crystal & space group & theory & result \\
\hline
Al$_2$Ni$_4$Sc$_3$ & C2/m, no. 12 & DFT-r2SCAN & C44 64.5 GPa; C55 46.5 GPa; C66 50.0 GPa; C15 6.5 GPa; C25 6.2 GPa; C35 13.9 GPa \\
Na3BiS4 & I-42m & DFT-HSE06 & formation energy -0.70 eV/atom \\